Calculated properties

formula; symmetry; theory; remark; result
Li2ZrF6; P-31m; GW (G0W0@r²SCAN); -; "computed smallest direct gap 11.69 eV; Z_VBM 0.80; quasi-particle pole strength at the conduction band bottom 0.85; computed E_g (with SOC) 11.57 eV; computed E_g^dir (with SOC) 11.68 eV"
Ba2OF2; P42/mcm, No. 132; HSE06; -; "computed smallest direct gap 3.68 eV; computed E_g (with SOC) 3.61 eV"
RuBiSrO6; P-31c, No. 163; HSE06; -; computed smallest direct gap 2.25 eV
Rb2Li3GaO4; Ibam; HSE06; -; "computed smallest direct gap 5.45 eV; computed E_g (with SOC) 5.32 eV"
CaTeO3; P21; HSE06; -; computed smallest direct gap 4.42 eV
Ba2(BO3)Cl; P-3m1; HSE06; -; "computed smallest direct gap 4.83 eV; computed E_g (with SOC) 4.83 eV"
NiMgKCl6; C2, No. 5; HSE06; -; computed smallest direct gap 1.47 eV
Li4SnRuO6; C2; HSE06; -; computed smallest direct gap 2.07 eV
AcSmRb2Se4; P2/m, No. 10; HSE06; 4f levels left out; computed smallest direct gap 2.94 eV
VNbS4; Pmmn, No. 59; HSE06; -; computed smallest direct gap 0.76 eV
C6H11Cd2Cl5N2O3; P-1, No. 2; HSE06; -; "computed smallest direct gap 5.57 eV; computed E_g (with SOC) 5.56 eV"
AlScN2; Pmc21, No. 26; HSE06; -; "computed smallest direct gap 4.27 eV; computed E_g (with SOC) 4.23 eV"